Calculated properties

## Li2GeIrO6 (P2/c)
r²SCAN results
magnetic moment: 0.00 μB per formula unit

## cubic HfFe₄Pd (F4̄3m, #216)
PBEsol+SOC results
magnetic moment: 8.48 μB per formula unit

## rhombohedral CaY₂CF₄ (R3̄m, #166)
r²SCAN results
magnetic moment: 0.00 μB per formula unit

## tetragonal Sr₂GeO₄ (I4/mmm, #139)
r2SCAN+rVV10 results
magnetic moment: 0.00 μB per formula unit